| Formula | Symmetry | Functional | Result |
|---|---|---|---|
| w-indium nitride | - | GGA-PBE | unit-cell volume (Z = 2) 64.37 Å³ |
| Cd4MgS3TeSe | Cm | SevenNet-0 (machine-learned potential) | unit-cell volume 563.3 Å³; number of formula units Z 2 |
| double perovskite Cs2AgAsBr6 | - | optB88-vdW | unit-cell volume (Z = 4) 1349 Å³ |
| CsPdP4O12 | P21 | r²SCAN | unit-cell volume (36 atoms) 525.2 Å³; volume per atom 14.59 Å³ |
| Sc5InN6 | C2/m | PET-OMAD-S+D3(BJ) (machine-learned potential) | unit-cell volume (Z = 2) 266.3 Å³; volume per atom 11.10 Å³ |
| La12CoAuIn4 | P-62m | PET-OMat-S (machine-learned potential) | unit-cell volume 574.2 Å³; number of atoms in the cell 18 |
| Li3PdF6 | R-3 | r²SCAN | unit-cell volume (hexagonal axes, 60 atoms) 667.2 Å³ |
| Ag16Al15BTe8Se24 | P1 | HSEsol | unit-cell volume 1597 Å³; number of atoms in the cell 64; volume per atom 24.95 Å³ |